Compound  Symmetry  Method  Result
LiHgMoF₆  P3̄1c, no. 163  r2SCAN+U  volume of the conventional unit cell (Z = 2) 240.5 Å³; volume per atom 13.36 Å³
lanthanum titanium trioxide  P3m1, no. 156  GGA-PBE  cell volume V (5 atoms) 67.52 Å³